Simulation summary

formula, symmetry, theory, DOS near EF (about ±0.2 eV) [states/eV per atom]
Zr2Pb, I4/mcm, PBEsol, 0.543